DFT results

Compound & Symmetry & Functional & Mean interband ε2 from 800 to 2500 nm \\
\hline
Sc3Zn2Si3 & Cmcm & r2SCAN & 32 \\
GaSn2 & R-3m & r2SCAN & 31 \\
Ag6AuIn & P-6m2 & r2SCAN & 48 \\
ScZrGa4 & Imm2 & r2SCAN & 31 \\
HfZrIn2 & P4/mmm & r2SCAN & 18 \\
CaBi & C2/m & r²SCAN+rVV10 & 7.4 \\
Zr3Ta2Ga3 & P63/mcm & r2SCAN & 28 \\
Pd3CuAu2 & Cmmm & r2SCAN & 27 \\
V6CoSi & Pm-3 & r2SCAN & 66 \\